Formula & Space group & Method & Result \\
\hline
Sc6SeO12 & R-3 & r2SCAN meta-GGA & rms displacement along one axis at 298 K (Sc) 0.065 Å; rms displacement along one axis at 298 K (Se) 0.051 Å; rms displacement along one axis at 298 K (O) 0.072 Å \\
triclinic RuP3 (ruthenium phosphide) & P-1 & r2SCAN meta-GGA & rms displacement along one axis at 298 K (Ru) 0.048 Å; rms displacement along one axis at 298 K (P) 0.059 Å \\
orthorhombic intermetallic Ba2Bi3 & Immm & r2SCAN+rVV10 & rms displacement along one axis at 298 K (Ba) 0.133 Å; rms displacement along one axis at 298 K (Bi) 0.145 Å \\
monoclinic Ge2Rb2S5 & C2/c & r2SCAN+rVV10 & rms displacement along one axis at 298 K (Rb) 0.180 Å; rms displacement along one axis at 298 K (Ge) 0.136 Å; rms displacement along one axis at 298 K (S) 0.160 Å \\
Ca(NH3)2(BH4)2 & Pbcn & r2SCAN+rVV10 & rms displacement along one axis at 298 K (Ca) 0.130 Å; rms displacement along one axis at 298 K (B) 0.148 Å; rms displacement along one axis at 298 K (N) 0.164 Å; rms displacement along one axis at 298 K (H) 0.257 Å \\
monoclinic CaLaAgTe3 (calcium lanthanum silver telluride) & P21/m & r2SCAN+rVV10 & rms displacement along one axis at 298 K (Ag) 0.137 Å; rms displacement along one axis at 298 K (Ca) 0.110 Å; rms displacement along one axis at 298 K (La) 0.100 Å; rms displacement along one axis at 298 K (Te) 0.106 Å \\
orthorhombic BaP10 (barium phosphide) & Cmc21 & r2SCAN meta-GGA & rms displacement along one axis at 298 K (Ba) 0.140 Å; rms displacement along one axis at 298 K (P) 0.109 Å \\
cubic intermetallic Zr6Pd7Al16 & Fm-3m & r2SCAN meta-GGA & rms displacement along one axis at 298 K (Zr) 0.075 Å; rms displacement along one axis at 298 K (Pd) 0.072 Å; rms displacement along one axis at 298 K (Al) 0.074 Å \\